Crystal & Symmetry & Method & Result \\
\hline
ringwoodite (Mg$_2$SiO$_4$) & - & r2SCAN0 & cell volume V (56 atoms) 514.1 Å³ \\
HgTlCl & P4/nmm & DFT (PBEsol) & conventional cell volume 168.6 Å³; number of atoms in the cell 6 \\